Within r2SCAN, Zr$_4$RuZn$_3$ in P4/mmm, #123 is found to have a states at the Fermi level of 0.31 per eV per atom. Within r2SCAN, NdCo2As2 in I4/mmm is found to have a states at the Fermi level of 0.38 per eV per atom. BaRhAsF in P4/nmm, #129 was studied in r2SCAN, where its states at the Fermi level equals 0.32 per eV per atom. CaPd$_2$Zn$_9$ in P6/mmm, #191 was studied in r2SCAN, where its states at the Fermi level equals 0.33 per eV per atom. Within r2SCAN, CaY$_2$SnN in P4/mmm, #123 is found to have a states at the Fermi level of 0.39 per eV per atom. Y$_4$AuGe$_8$ in Pmm2, #25 was studied in r2SCAN, where its states at the Fermi level equals 0.27 per eV per atom. CaAg$_4$Zn$_2$Al in R$\bar{3}$m, #166 was studied in r2SCAN, where its states at the Fermi level equals 0.30 per eV per atom. Within r2SCAN, Ti4Mo3Pt in Pmmm is found to have a states at the Fermi level of 1.02 per eV per atom.